Calculated properties

We ran r2SCAN shifted to the HSE06 gap on CoAgS2 [P63/mmc] and found that its refractive index at long wavelengths is 3.17, its electronic permittivity is 10.1, its refractive index at 589 nm is 3.76, its birefringence at long wavelengths is 0.022, its birefringence at 589 nm is 0.100 and its onset of direct absorption at 1 per μm is 2.31 eV. We ran r2SCAN shifted to the HSE06 gap on Pa2BaRb2O7 [I4/mmm] and found that its refractive index at long wavelengths is 1.86, its electronic permittivity is 3.46, its refractive index at 589 nm is 1.89, its birefringence at long wavelengths is 0.047, its birefringence at 589 nm is 0.048 and its Abbe number is 40. When BaZnCm2O5 [I4/mcm] is calculated with r2SCAN shifted to the HSE06 gap, the refractive index at long wavelengths is 2.11, the electronic permittivity is 4.46, the refractive index at 589 nm is 2.16, the birefringence at long wavelengths is 0.024, the birefringence at 589 nm is 0.027 and the Abbe number is 34. We ran r2SCAN+U shifted to the HSE06 gap on VPuO3 [P-1] and found that its refractive index at long wavelengths is 2.42, its electronic permittivity is 5.85, its refractive index at 589 nm is 2.64, its birefringence at long wavelengths is 0.254, its birefringence at 589 nm is 0.448 and its onset of direct absorption at 1 per μm is 2.53 eV.